First-principles data

DFT-r2SCAN predicts that Ti4NiSi [No. 124] has a reflectance (450 nm) of 51 %, a reflectance (550 nm) of 50 %, a reflectance (633 nm) of 56 % and a reflectance (650 nm) of 56 %. DFT-r2SCAN gives Y3Pt7Ag2 [No. 166] a reflectance (450 nm) of 63 %, a reflectance (550 nm) of 61 %, a reflectance (633 nm) of 58 % and a reflectance (650 nm) of 58 %. DFT-r2SCAN gives Sc2CuAg [Fm-3m] a reflectance (450 nm) of 34 %, a reflectance (550 nm) of 32 %, a reflectance (633 nm) of 46 % and a reflectance (650 nm) of 48 %. DFT-r2SCAN gives Er2Os3Ga10 [P4/mbm] a reflectance (450 nm) of 46 %, a reflectance (550 nm) of 46 %, a reflectance (633 nm) of 45 % and a reflectance (650 nm) of 45 %. DFT-r2SCAN predicts that La12Ni6In [No. 204] has a reflectance (450 nm) of 53 %, a reflectance (550 nm) of 57 %, a reflectance (633 nm) of 60 % and a reflectance (650 nm) of 61 %. DFT-r2SCAN predicts that LiEuGe2 [No. 62] has a reflectance (450 nm) of 40 %, a reflectance (550 nm) of 38 %, a reflectance (633 nm) of 37 % and a reflectance (650 nm) of 37 %. r2SCAN+rVV10 predicts that La3MgN [No. 47] has a reflectance (450 nm) of 45 %, a reflectance (550 nm) of 54 %, a reflectance (633 nm) of 61 % and a reflectance (650 nm) of 60 %. DFT-r2SCAN predicts that ZnGa7 [No. 225] has a reflectance (450 nm) of 94 %, a reflectance (550 nm) of 94 %, a reflectance (633 nm) of 94 % and a reflectance (650 nm) of 94 %. DFT-r2SCAN gives CaRh6SbAs3 [No. 187] a reflectance (450 nm) of 50 %, a reflectance (550 nm) of 52 %, a reflectance (633 nm) of 50 % and a reflectance (650 nm) of 50 %. DFT-r2SCAN predicts that Zr2CuP [No. 38] has a reflectance (450 nm) of 47 %, a reflectance (550 nm) of 47 %, a reflectance (633 nm) of 45 % and a reflectance (650 nm) of 45 %. DFT-r2SCAN predicts that SrAu2InAl [No. 119] has a reflectance (450 nm) of 55 %, a reflectance (550 nm) of 69 %, a reflectance (633 nm) of 65 % and a reflectance (650 nm) of 65 %. DFT-r2SCAN predicts that La3Pt4Ga2 [No. 12] has a reflectance (450 nm) of 42 %, a reflectance (550 nm) of 43 %, a reflectance (633 nm) of 51 % and a reflectance (650 nm) of 52 %.